Computed values

crystal & space group & system & method & result & expt. \\
\hline
Sc$_2$HfTaOs$_4$ & R$\bar{3}$m & (10$\bar{1}$0) slab & r²SCAN & work function 3.76 eV & - \\
Im-3m Mo(110) on Fm-3m Ar(110) & - & - & r2SCAN+rVV10 & shortest distance across 3.76 Å; interface dipole 0.343 eV & - \\
CaMgCo$_2$Si$_2$ & P$\bar{3}$m1 & at 6 gigapascals & r²SCAN & volume 15.1 Å³ per atom & - \\
AcInTeO$_6$ & P$\bar{3}$1c & - & r²SCAN & mean Bader basin volume (In) 11.8 Å³; mean Bader basin volume (Ac) 23.0 Å³; mean Bader basin volume (Te) 8.5 Å³; mean Bader basin volume (O) 15.4 Å³ & - \\
CaYNi4 & F-43m & - & r²SCAN & computed band gap 0.00 eV & - \\
CuZn2WO6 & P1 & - & r2SCAN+U & electrons per atom (filled shells, Cu 3d) 9.2; band centre from the valence band top (filled shells, Cu 3d) -3.38 eV; electrons per atom (filled shells, Zn 3d) 9.9; band centre from the valence band top (filled shells, Zn 3d) -4.66 eV; electrons per atom (filled shells, W 5d) 3.0; band centre from the valence band top (filled shells, W 5d) -4.73 eV & - \\
BeIn$_2$O$_4$ & Pnma & - & r²SCAN & bulk modulus 163 GPa & - \\
Pd$_2$Sc$_2$O$_7$ & Fd$\bar{3}$m & - & r²SCAN & mean on site force constant (Pd) 638 N/m; mean on site force constant (Sc) 154 N/m; mean on site force constant (O) 246 N/m & - \\
FeCo6Al5 & Cmmm & - & r²SCAN & bulk modulus 181 GPa & - \\
MnTiN$_2$ & I4$_1$/amd & - & r²SCAN & reflectance (450 nm) 28 %; reflectance (550 nm) 33 %; reflectance (633 nm) 48 %; reflectance (650 nm) 49 % & - \\
A15 triniobium aluminide & Pm$\bar{3}$n & (100) slab, top layer half a layer of Nb, then Nb$_2$Al & r²SCAN & work function 3.83 eV & - \\
Al$_2$Si$_2$O$_7$ & P$\bar{1}$ & - & HSE & formation energy -2.99 eV per atom & Al2Si2O7 (metakaolinite): formation enthalpy -3341 kJ/mol, or -3.1481 eV/atom (298 K) \\